{"compound": "Cu2ZnSnTe2Se2", "space_group": "C2", "system": "holes", "method": "HSE06 with spin–orbit coupling", "maximum power factor per unit relaxation time (PF/τ) at room temperature [×10¹⁰ W/(m K² s)]": 5.8, "maximum power factor per unit relaxation time (PF/τ) at 600 K [×10¹⁰ W/(m K² s)]": 22, "maximum power factor per unit relaxation time (PF/τ) at 900 K [×10¹⁰ W/(m K² s)]": 45}
{"compound": "LaY2In3Te6", "space_group": "C2/m, #12", "system": "electrons", "method": "HSE06 with spin–orbit coupling", "maximum power factor per unit relaxation time (PF/τ) at room temperature [×10¹⁰ W/(m K² s)]": 18, "maximum power factor per unit relaxation time (PF/τ) at 600 K [×10¹⁰ W/(m K² s)]": 38, "maximum power factor per unit relaxation time (PF/τ) at 900 K [×10¹⁰ W/(m K² s)]": 56}
{"compound": "AgBiTe2", "space_group": "R-3m", "system": "electrons", "method": "HSE06 with spin–orbit coupling", "maximum power factor per unit relaxation time (PF/τ) at room temperature [×10¹⁰ W/(m K² s)]": 21, "maximum power factor per unit relaxation time (PF/τ) at 600 K [×10¹⁰ W/(m K² s)]": 66, "maximum power factor per unit relaxation time (PF/τ) at 900 K [×10¹⁰ W/(m K² s)]": 120}
{"compound": "SiO2", "space_group": "Fd-3m, #227", "system": "holes", "method": "HSE06 with spin–orbit coupling", "maximum power factor per unit relaxation time (PF/τ) at room temperature [×10¹⁰ W/(m K² s)]": 42, "maximum power factor per unit relaxation time (PF/τ) at 600 K [×10¹⁰ W/(m K² s)]": 69, "maximum power factor per unit relaxation time (PF/τ) at 900 K [×10¹⁰ W/(m K² s)]": 84}
{"compound": "AlVMoO7", "space_group": "Pnma", "system": "electrons", "method": "r2SCAN with spin–orbit coupling", "maximum power factor per unit relaxation time (PF/τ) at room temperature [×10¹⁰ W/(m K² s)]": 9.3, "maximum power factor per unit relaxation time (PF/τ) at 600 K [×10¹⁰ W/(m K² s)]": 11, "maximum power factor per unit relaxation time (PF/τ) at 900 K [×10¹⁰ W/(m K² s)]": 10}
{"compound": "CuAlSiSe4", "space_group": "I-4", "system": "holes", "method": "r2SCAN with spin–orbit coupling", "maximum power factor per unit relaxation time (PF/τ) at room temperature [×10¹⁰ W/(m K² s)]": 40, "maximum power factor per unit relaxation time (PF/τ) at 600 K [×10¹⁰ W/(m K² s)]": 44, "maximum power factor per unit relaxation time (PF/τ) at 900 K [×10¹⁰ W/(m K² s)]": 42}
{"compound": "Ca3In2P4", "space_group": "Pnnm, #58", "system": "holes", "method": "r2SCAN with spin–orbit coupling", "maximum power factor per unit relaxation time (PF/τ) at room temperature [×10¹⁰ W/(m K² s)]": 4.4, "maximum power factor per unit relaxation time (PF/τ) at 600 K [×10¹⁰ W/(m K² s)]": 14, "maximum power factor per unit relaxation time (PF/τ) at 900 K [×10¹⁰ W/(m K² s)]": 26}
{"compound": "TiRuRhGa", "space_group": "F-43m", "system": "electrons", "method": "HSE06 with spin–orbit coupling", "maximum power factor per unit relaxation time (PF/τ) at room temperature [×10¹⁰ W/(m K² s)]": 44, "maximum power factor per unit relaxation time (PF/τ) at 600 K [×10¹⁰ W/(m K² s)]": 79, "maximum power factor per unit relaxation time (PF/τ) at 900 K [×10¹⁰ W/(m K² s)]": 100}
{"compound": "ZnGa2Te4", "space_group": "P-42m, #111", "system": "holes", "method": "r2SCAN with spin–orbit coupling", "remark": "The undoped crystal's own electrons and holes change the coefficient by 10 μV/K or more up to 10¹⁸ per cm³ at 900 K, and the second set's often at heavier doping and lower temperature too. Those values hang on the gap, and on giving electrons and holes the same relaxation time. r2SCAN usually makes a gap too narrow. HSE06 gives these bands a gap of 1.08 eV", "maximum power factor per unit relaxation time (PF/τ) at room temperature [×10¹⁰ W/(m K² s)]": 7.2, "maximum power factor per unit relaxation time (PF/τ) at 600 K [×10¹⁰ W/(m K² s)]": 25, "maximum power factor per unit relaxation time (PF/τ) at 900 K [×10¹⁰ W/(m K² s)]": 49}
{"compound": "BaSrTi2N4", "space_group": "P4mm, #99", "system": "holes", "method": "r2SCAN with spin–orbit coupling", "remark": "The undoped crystal's own electrons and holes change the coefficient by 10 μV/K or more up to 10¹⁸ per cm³ at 900 K, and the second set's often at heavier doping and lower temperature too. Those values hang on the gap, and on giving electrons and holes the same relaxation time. r2SCAN usually makes a gap too narrow. HSE06 gives these bands a gap of 1.83 eV", "maximum power factor per unit relaxation time (PF/τ) at room temperature [×10¹⁰ W/(m K² s)]": 34, "maximum power factor per unit relaxation time (PF/τ) at 600 K [×10¹⁰ W/(m K² s)]": 82, "maximum power factor per unit relaxation time (PF/τ) at 900 K [×10¹⁰ W/(m K² s)]": 120}
{"compound": "Ca2Ir2Si", "space_group": "C2/c, #15", "system": "electrons", "method": "HSE06 with spin–orbit coupling", "maximum power factor per unit relaxation time (PF/τ) at room temperature [×10¹⁰ W/(m K² s)]": 0.30, "maximum power factor per unit relaxation time (PF/τ) at 600 K [×10¹⁰ W/(m K² s)]": 0.86, "maximum power factor per unit relaxation time (PF/τ) at 900 K [×10¹⁰ W/(m K² s)]": 1.3}
{"compound": "NaAlGe", "space_group": "P4/nmm, #129", "system": "holes", "method": "r2SCAN with spin–orbit coupling", "remark": "The undoped crystal's own electrons and holes change the coefficient by 10 μV/K or more up to 10²⁰ per cm³ at 300 K, up to 10²¹ at 600 K and up to 10²¹ at 900 K, and the second set's often at heavier doping and lower temperature too. Those values hang on the overlap, and on giving electrons and holes the same relaxation time. r2SCAN can close a real gap. HSE06 gives these bands no gap", "maximum power factor per unit relaxation time (PF/τ) at room temperature [×10¹⁰ W/(m K² s)]": 15, "maximum power factor per unit relaxation time (PF/τ) at 600 K [×10¹⁰ W/(m K² s)]": 35, "maximum power factor per unit relaxation time (PF/τ) at 900 K [×10¹⁰ W/(m K² s)]": 49}
{"compound": "γ-Ca2GeO4", "system": "electrons", "method": "HSE06 with spin–orbit coupling", "maximum power factor per unit relaxation time (PF/τ) at room temperature [×10¹⁰ W/(m K² s)]": 2.8, "maximum power factor per unit relaxation time (PF/τ) at 600 K [×10¹⁰ W/(m K² s)]": 7.8, "maximum power factor per unit relaxation time (PF/τ) at 900 K [×10¹⁰ W/(m K² s)]": 14}
{"compound": "α-lithium amidoborane (LiBNH5)", "system": "electrons", "method": "r2SCAN with spin–orbit coupling", "maximum power factor per unit relaxation time (PF/τ) at room temperature [×10¹⁰ W/(m K² s)]": 3.2, "maximum power factor per unit relaxation time (PF/τ) at 600 K [×10¹⁰ W/(m K² s)]": 9.2, "maximum power factor per unit relaxation time (PF/τ) at 900 K [×10¹⁰ W/(m K² s)]": 16}
{"compound": "Mg2WO5", "space_group": "Cmcm, #63", "system": "holes", "method": "r2SCAN with spin–orbit coupling", "maximum power factor per unit relaxation time (PF/τ) at 600 K [×10¹⁰ W/(m K² s)]": 21, "maximum power factor per unit relaxation time (PF/τ) at 900 K [×10¹⁰ W/(m K² s)]": 31}
{"compound": "AgInGeTe4", "space_group": "I-4, #82", "system": "electrons", "method": "HSE06 with spin–orbit coupling", "maximum PF/τ at room temperature with a Seebeck coefficient of at least 100 μV/K in magnitude [×10¹⁰ W/(m K² s)]": 7.5}
{"compound": "Sr7CaPd2O12", "space_group": "R32, #155", "system": "electrons", "method": "HSE06 with spin–orbit coupling", "maximum power factor per unit relaxation time (PF/τ) at room temperature [×10¹⁰ W/(m K² s)]": 20, "maximum power factor per unit relaxation time (PF/τ) at 600 K [×10¹⁰ W/(m K² s)]": 28, "maximum power factor per unit relaxation time (PF/τ) at 900 K [×10¹⁰ W/(m K² s)]": 28}
{"compound": "sillenite-type Bi12SiO20", "system": "electrons", "method": "r2SCAN with spin–orbit coupling", "maximum power factor per unit relaxation time (PF/τ) at room temperature [×10¹⁰ W/(m K² s)]": 6.5, "maximum power factor per unit relaxation time (PF/τ) at 600 K [×10¹⁰ W/(m K² s)]": 14, "maximum power factor per unit relaxation time (PF/τ) at 900 K [×10¹⁰ W/(m K² s)]": 18}
{"compound": "Ca2CdAs2", "space_group": "Cmc2_1, #36", "system": "electrons", "method": "r2SCAN with spin–orbit coupling", "maximum power factor per unit relaxation time (PF/τ) at room temperature [×10¹⁰ W/(m K² s)]": 7.6, "maximum power factor per unit relaxation time (PF/τ) at 600 K [×10¹⁰ W/(m K² s)]": 23, "maximum power factor per unit relaxation time (PF/τ) at 900 K [×10¹⁰ W/(m K² s)]": 40}
{"compound": "Ba2BiScO5", "space_group": "Cmc2_1, #36", "system": "electrons", "method": "HSE06 with spin–orbit coupling", "maximum power factor per unit relaxation time (PF/τ) at room temperature [×10¹⁰ W/(m K² s)]": 14, "maximum power factor per unit relaxation time (PF/τ) at 600 K [×10¹⁰ W/(m K² s)]": 28, "maximum power factor per unit relaxation time (PF/τ) at 900 K [×10¹⁰ W/(m K² s)]": 36}
{"compound": "Ag2CuAsS4", "space_group": "I-4, #82", "system": "electrons", "method": "r2SCAN with spin–orbit coupling", "remark": "The undoped crystal's own electrons and holes change the coefficient by 10 μV/K or more up to 10¹⁸ per cm³ at 600 K and up to 10¹⁹ at 900 K, and the second set's often at heavier doping and lower temperature too. Those values hang on the gap, and on giving electrons and holes the same relaxation time. r2SCAN usually makes a gap too narrow. HSE06 gives these bands a gap of 1.34 eV", "maximum PF/τ at room temperature with a Seebeck coefficient of at least 100 μV/K in magnitude [×10¹⁰ W/(m K² s)]": 1.4, "maximum PF/τ at 600 K with a Seebeck coefficient of at least 100 μV/K in magnitude [×10¹⁰ W/(m K² s)]": 15}
{"compound": "KLi2BO3", "space_group": "Pnma", "system": "holes", "method": "HSE06 with spin–orbit coupling", "remark": "The holes are so heavy that they may hop rather than move in bands, which the calculation assumes", "maximum power factor per unit relaxation time (PF/τ) at room temperature [×10¹⁰ W/(m K² s)]": 11, "maximum power factor per unit relaxation time (PF/τ) at 600 K [×10¹⁰ W/(m K² s)]": 11, "maximum power factor per unit relaxation time (PF/τ) at 900 K [×10¹⁰ W/(m K² s)]": 9.0}
{"compound": "BaCa4Te5", "space_group": "C2/m, #12", "system": "electrons", "method": "r2SCAN with spin–orbit coupling", "maximum power factor per unit relaxation time (PF/τ) at room temperature [×10¹⁰ W/(m K² s)]": 10, "maximum power factor per unit relaxation time (PF/τ) at 600 K [×10¹⁰ W/(m K² s)]": 28, "maximum power factor per unit relaxation time (PF/τ) at 900 K [×10¹⁰ W/(m K² s)]": 47}
{"compound": "RhPSe", "space_group": "P2_13, #198", "system": "electrons", "method": "r2SCAN with spin–orbit coupling", "remark": "The undoped crystal's own electrons and holes change the coefficient by 10 μV/K or more up to 10¹⁸ per cm³ at 900 K, and the second set's often at heavier doping and lower temperature too. Those values hang on the gap, and on giving electrons and holes the same relaxation time. r2SCAN usually makes a gap too narrow. HSE06 gives these bands a gap of 1.79 eV", "maximum power factor per unit relaxation time (PF/τ) at room temperature [×10¹⁰ W/(m K² s)]": 41, "maximum power factor per unit relaxation time (PF/τ) at 600 K [×10¹⁰ W/(m K² s)]": 83, "maximum power factor per unit relaxation time (PF/τ) at 900 K [×10¹⁰ W/(m K² s)]": 110}